In3Ga2AlP6 [Cm] by PET-OMAD-S (machine-learned potential) → unit cell volume 545.9 Å³, number of formula units Z 2
Hf4InAl [P-6m2] by MACE-MPA-0 (machine-learned potential) → unit cell volume 124.6 Å³, number of formula units Z 1
Bi2O2Te [I4/mmm] by r2SCAN → unit cell volume 203.0 Å³, number of atoms in the cell 10, volume per atom 20.30 Å³
CrF3 [R-3c] by HSE06 → unit cell volume (hexagonal axes, Z = 6) 299.0 Å³, volume per atom 12.46 Å³
ErNi₄B [P6/mmm, hexagonal] by r2SCAN → unit cell volume (Z = 2) 143.3 Å³, volume per atom 11.94 Å³
Sc₆Pd₅Zn [Cmmm, orthorhombic] by r2SCAN → unit cell volume (Z = 2) 431.0 Å³
CrMnO₄ [Cmmm, orthorhombic] by PBE → unit cell volume (12 atoms) 114.0 Å³
chalcopyrite CuInSe₂ by HSE06 → unit cell volume 398.1 Å³, number of atoms in the cell 16, volume per atom 24.88 Å³
GdCuO₂ [R3̄m, rhombohedral] by r2SCAN → unit cell volume (hexagonal axes, 12 atoms) 192.0 Å³, volume per atom 16.00 Å³
Ti₂NbRu₆Al₃ [P3̄m1, trigonal] by PET-MAD-S 1.6 (machine-learned potential) → unit cell volume (Z = 1) 169.3 Å³
NbCrGe [P3m1, trigonal] by r2SCAN → unit cell volume (Z = 1) 47.21 Å³, volume per atom 15.74 Å³
HgZnSnSe₄ [I4̄, tetragonal] by PET-OMAD-S (machine-learned potential) → unit cell volume (Z = 2) 374.4 Å³
Ta₆PtAg [Pm3̄, cubic] by PET-OMAD-S (machine-learned potential) → unit cell volume 136.7 Å³, number of atoms in the cell 8
ilmenite-type LiNbO₃ by r2SCAN → unit cell volume (hexagonal axes, Z = 6) 332.4 Å³
La₂S₃ [P3̄m1, trigonal] by PET-MAD-S 1.6 (machine-learned potential) → unit cell volume (5 atoms) 135.2 Å³
Zr₅N₆ [C2/m, monoclinic] by r2SCAN → unit cell volume 283.6 Å³, number of formula units Z 2, volume per atom 12.89 Å³
ZnGa₂SiAs₄ [I4̄2m, tetragonal] by SevenNet-0+D3(BJ) (machine-learned potential) → unit cell volume 356.1 Å³, number of atoms in the cell 16
Li₃CuBr₃Cl [P3m1, trigonal] by r2SCAN+rVV10 → unit cell volume (Z = 1) 181.7 Å³, volume per atom 22.71 Å³
ordered W₀.₁₈₇₅Mo₀.₈₁₂₅ [Amm2, orthorhombic] by r2SCAN → unit cell volume (32 atoms) 501.8 Å³
LuSeCl [Pmmn] by vdW-DF-C09 → unit cell volume 157.5 Å³, number of atoms in the cell 6
ordered Cs₀.₅K₀.₅Te₀.₅Se₀.₅ [P3m1, trigonal] by SevenNet-0 (machine-learned potential) → unit cell volume 182.9 Å³, number of atoms in the cell 4, volume per atom 45.73 Å³
ScAg₂Sn [Cmcm, orthorhombic] by r2SCAN → unit cell volume 985.0 Å³, number of atoms in the cell 48, volume per atom 20.52 Å³
Ti₂NbMo₃ [C2/m, monoclinic] by PBEsol → unit cell volume (Z = 2) 189.3 Å³
Ca₄AgIn₁₂ [Im3̄m, cubic] by r2SCAN → unit cell volume 875.2 Å³, number of atoms in the cell 34